Computed values

At the r2SCAN level, La$_{6}$Cu$_{6}$O$_{17}$ in P312 shows a 50 K vibrational entropy of 52 J/(mol K), a 100 K vibrational entropy of 180 J/(mol K), a 200 K vibrational entropy of 444 J/(mol K), a 298 K vibrational entropy of 661 J/(mol K), a 600 K vibrational entropy of 1114 J/(mol K) and a 1000 K vibrational entropy of 1470 J/(mol K).
At the PBEsol+DMFT level, Ta3Co in Cmmm (at 8 GPa) shows a Sommerfeld coefficient γ of 12.080 mJ/(mol K²).
At the PBEsol+DMFT level, MgCo$_{2}$BiO$_{6}$ in R3 shows a Sommerfeld coefficient γ of 14.92 mJ/(mol K²).
At the r2SCAN+rVV10 level, Ba$_{4}$PaN$_{4}$ in C2/m shows a hull distance of 0.0 meV per atom, a cohesive energy E$_{c}$ of 5.00 eV atom⁻¹, a D(E$_{F}$) of 0.16 per eV per atom, a γ$_{bare}$ of 3.33 mJ/(mol K²), a calculated density of 6.03 g/cc and a formation energy E$_{f}$ calculated with spin–orbit coupling (SOC) of -1.128 eV atom⁻¹.
At the r2SCAN level, SrNiSi$_{2}$ in R$\bar{3}$m shows a hull distance of 0.0 meV per atom, a cohesive energy E$_{c}$ of 4.52 eV atom⁻¹, a D(E$_{F}$) of 0.29 per eV per atom, a γ$_{bare}$ of 2.72 mJ/(mol K²) and a calculated density of 4.44 g/cc.
At the r2SCAN level, ScAgGa4 in Immm shows a hull distance of 84 meV per atom, a cohesive energy E$_{c}$ of 3.30 eV atom⁻¹, a D(E$_{F}$) of 0.32 per eV per atom, a γ$_{bare}$ of 4.56 mJ/(mol K²) and a calculated density of 6.84 g/cc.
At the r2SCAN level, TaW$_{3}$Mo$_{8}$ in Cmmm shows a hull distance of 11 meV per atom, a cohesive energy E$_{c}$ of 6.45 eV atom⁻¹, a D(E$_{F}$) of 0.46 per eV per atom, a γ$_{bare}$ of 13.0 mJ/(mol K²), a calculated density of 13.07 g/cc and a formation energy E$_{f}$ calculated with spin–orbit coupling (SOC) of -0.041 eV atom⁻¹.
At the r2SCAN, harmonic level, Li$_{2}$BaI$_{4}$ in Cccm shows a band-edge frequency ratio f$_{upper}$/f$_{lower}$ of the first phononic bandgap calculated with r2SCAN (1 if no gap exists) of 1.95, a r2SCAN-calculated energy of zero-point motion of 22.2 meV per atom and a harmonic vibrational entropy at 298 K from r2SCAN of 329.0 J/(mol K).
According to r2SCAN, Ca$_{2}$HfSnN$_{4}$ in P2/m has a 50 K vibrational entropy of 8.8 J/(mol K), a 100 K vibrational entropy of 37.6 J/(mol K), a 200 K vibrational entropy of 104.0 J/(mol K), a 298 K vibrational entropy of 161.6 J/(mol K), a 600 K vibrational entropy of 284.8 J/(mol K) and a 1000 K vibrational entropy of 383.2 J/(mol K).
According to r2SCAN, Sc$_{4}$Pt$_{2}$Zn$_{3}$ in P$\bar{3}$m1 has a hull distance of 38 meV per atom, a cohesive energy E$_{c}$ of 4.34 eV atom⁻¹, a D(E$_{F}$) of 0.63 per eV per atom, a γ$_{bare}$ of 13.32 mJ/(mol K²), a calculated density of 7.83 g/cc and a formation energy E$_{f}$ calculated with spin–orbit coupling (SOC) of -0.790 eV atom⁻¹.
At the PBEsol+DMFT level, Ca$_{2}$CoZn$_{2}$ in Immm (in the unit cell of Ca$_{2}$PdZn$_{2}$) shows a Sommerfeld coefficient γ of 13.900 mJ/(mol K²).
According to PBEsol+DMFT, ZrV2S2Se4 in C2 has a Sommerfeld coefficient γ of 52.731 mJ/(mol K²).
At the r2SCAN+rVV10 level, Y$_{8}$InS$_{4}$ in I4/m shows a hull distance of 80 meV per atom, a cohesive energy E$_{c}$ of 5.30 eV atom⁻¹, a D(E$_{F}$) of 0.46 per eV per atom, a γ$_{bare}$ of 14.0 mJ/(mol K²) and a calculated density of 4.83 g/cc.
According to r2SCAN, LaYMg$_{2}$ in P4/mmm has a hull distance of 14 meV per atom, a cohesive energy E$_{c}$ of 2.97 eV atom⁻¹, a D(E$_{F}$) of 0.87 per eV per atom, a γ$_{bare}$ of 8.24 mJ/(mol K²) and a calculated density of 3.90 g/cc.
At the r2SCAN level, SrCa3Au in P21/m shows a hull distance of 50 meV per atom, a cohesive energy E$_{c}$ of 2.65 eV atom⁻¹, a D(E$_{F}$) of 0.76 per eV per atom, a γ$_{bare}$ of 9.00 mJ/(mol K²), a calculated density of 3.46 g/cc and a formation energy E$_{f}$ calculated with spin–orbit coupling (SOC) of -0.362 eV atom⁻¹.
At the r2SCAN level, Ti3C2 in C2/m shows a hull distance of 0.0 meV per atom, a cohesive energy E$_{c}$ of 6.76 eV atom⁻¹, a D(E$_{F}$) of 0.42 per eV per atom, a γ$_{bare}$ of 5.00 mJ/(mol K²) and a calculated density of 4.59 g/cc.
According to r2SCAN, CaRh$_{2}$Sb$_{2}$ in P4/nmm has a hull distance of 44 meV per atom, a cohesive energy E$_{c}$ of 4.35 eV atom⁻¹, a D(E$_{F}$) of 0.51 per eV per atom, a γ$_{bare}$ of 6.00 mJ/(mol K²), a calculated density of 7.63 g/cc and a formation energy E$_{f}$ calculated with spin–orbit coupling (SOC) of -0.731 eV atom⁻¹.
At the PET-OMat, by thermodynamic integration level, Eu$_{6}$ClF$_{13}$ in P3 shows a melting temperature T$_{m}$ calculated with a foundation potential of 735 K, a heat of fusion by a universal potential of 98 kJ/mol and a relative volume change upon melting from a universal machine-learning interatomic potential of 1.1 %.
According to r2SCAN, Li$_{4}$AgGaAl$_{2}$ in P$\bar{4}$m2 has a hull distance of 0.0 meV per atom, a cohesive energy E$_{c}$ of 2.69 eV atom⁻¹, a D(E$_{F}$) of 0.21 per eV per atom, a γ$_{bare}$ of 3.92 mJ/(mol K²) and a calculated density of 3.55 g/cc.
At the r2SCAN+U level, Ba$_{3}$Ta$_{4}$MoO$_{15}$ in P4/mbm shows a hull distance of 17 meV per atom, a D(E$_{F}$) of 0.02 per eV per atom, a γ$_{bare}$ of 1.4 mJ/(mol K²), a calculated density of 7.69 g/cc and a formation energy E$_{f}$ calculated with spin–orbit coupling (SOC) of -3.213 eV atom⁻¹.
At the r2SCAN level, SrCaGa$_{4}$O$_{8}$ in Imm2 shows a 50 K vibrational entropy of 27 J/(mol K), a 100 K vibrational entropy of 88 J/(mol K), a 200 K vibrational entropy of 207 J/(mol K), a 298 K vibrational entropy of 304 J/(mol K), a 600 K vibrational entropy of 514 J/(mol K) and a 1000 K vibrational entropy of 683 J/(mol K).
At the PBEsol+DMFT level, the (001) CoNi$_{2}$Al$_{2}$ surface in I4/mmm (7.2 Å thin film) shows a Sommerfeld coefficient γ of 11.375 mJ/(mol K²).
According to r2SCAN+rVV10, TiSbS$_{4}$ in C2/m has a hull distance of 54 meV per atom, a cohesive energy E$_{c}$ of 4.18 eV atom⁻¹, a D(E$_{F}$) of 0.34 per eV per atom, a γ$_{bare}$ of 4.74 mJ/(mol K²), a calculated density of 3.80 g/cc and a formation energy E$_{f}$ calculated with spin–orbit coupling (SOC) of -0.840 eV atom⁻¹.
According to r2SCAN, Cu$_{2}$SeS in I$\bar{4}$2d has a hull distance of 18 meV per atom, a cohesive energy E$_{c}$ of 3.55 eV atom⁻¹, a D(E$_{F}$) of 0.82 per eV per atom, a γ$_{bare}$ of 7.76 mJ/(mol K²) and a calculated density of 5.31 g/cc.